Compound; Symmetry; Case; Method; Remark; Result
La438; I4/mmm; -; r2SCAN+U; -; "mass per unit volume 6.87 g/cc; signed distance to the hull of all other phases (positive above) 122 meV atom⁻¹"
non-crystalline HfSiO4; -; aluminum atom occupying a silicon site (Al_{Si}); HSE06; "this method missed its lab check; a learned potential made the glass"; 1σ site-to-site variation in the vertical trap level above EV, charge state change 0 to -1 0.53 eV